Computed values

## intermetallic ScTiNi4Ga2 in No. 187
LAK results
density of states within about 0.4 eV of the Fermi level: 0.639 states/eV per atom

## intermetallic Co7Cu in No. 166, Ga on the Co site (Ga_Co) (site 4 of 4), 3.57% Ga
DFT (PBEsol) results
density of states within about 0.4 eV of the Fermi level: 1.072 states/eV per atom
spin polarisation near the Fermi level: -58.32 %
net spin moment of the cell: 41.67 μB
largest spin moment on one atom: 1.649 μB